DFT results

r²SCAN run on strontium hexafluorogermanate (Fm-3m, #225), under biaxial strain of -2.4% in the (111) plane finished: strain energy Es = 2.315 meV atom⁻¹, mean biaxial stress (tension positive) = -0.827 GPa
r²SCAN run on Sr4CdS5 (I4/mmm, #139) finished: ΘD (elastic) = 325.7 K
r2SCAN+rVV10 run on Ba2ZrTe2Se2 (Pbam, #55), temperature: 300 finished: c-axis phonon thermal conductivity κph at T = 300 K (Boltzmann transport equation, r²SCAN meta-GGA) = 2.73 W m⁻¹ K⁻¹
r²SCAN run on niobium(II) sulfide (P-6m2, #187) finished: pressure shift rate of the highest-frequency vibrational mode = 4.2 cm-1/GPa, Grüneisen constant of the highest-frequency vibration = 2.12, lowest mode gamma of vibrations at 50 cm-1 or higher = 1.6, bulk modulus of elasticity = 187 GPa
r2SCAN+rVV10 with HSE06 band edges run on InGaO3(0001)/BiO2(100) heterojunction finished: ΔEv (InGaO3 relative to BiO2) = -0.25 eV, ΔEc (InGaO3 relative to BiO2) = 0.74 eV
r²SCAN run on praseodymium orthophosphate (P2_1/c, #14) finished: K0 = 123 GPa
r²SCAN run on TaCu4Au (F-43m, #216) finished: main component Vzz of the EFG tensor at Ta = 0.00 ×10²¹ V/m², main component Vzz of the EFG tensor at Cu = -6.47 ×10²¹ V/m², Cu-site field-gradient asymmetry parameter = 0.00, size of the Cu NMR quadrupolar coupling CQ = 34.4 MHz, highest pure quadrupole resonance frequency of copper = 17.2 MHz, main component Vzz of the EFG tensor at Au = 0.00 ×10²¹ V/m²
r²SCAN run on SrFe2As2 (I4/mmm), (103) surface, ending in Fe over As finished: azimuthally averaged tensile surface stress = 0.7 N/m